r²SCAN+rVV10 gives the cesium lithium protactinium sulfide CsLiPaS3 (space group No. 63) a number of 5p electrons per cesium atom in filled states of 6.0, a VBM-referenced center of mass of the occupied Cs 5p partial DOS of -9.31 eV, a number of 6d electrons per protactinium atom in filled states of 2.4, a number of 5f electrons per protactinium atom in filled states of 1.8, a VBM-referenced center of mass of the occupied Pa 5f partial DOS of -1.27 eV and a number of 3p electrons per sulfur atom in filled states of 4.8. r²SCAN with HSE06 band edges predicts that a nitrogen monovacancy (V_N) in Si(CN2)2 (silicon dicarbodiimide) (space group No. 224) (atomic chemical potentials pinned by the products of host decomposition) (remark: The perfect crystal gains by a distortion that a defect or a carrier set off in another calculation, so it is probably unstable at 0 K, and these numbers are for the undistorted form; From another starting structure this defect rearranged the whole cell, so a lower form exists, its energies are upper limits, and its levels may be wrong) has a formation energy with the Fermi level at midgap of 2.76 eV.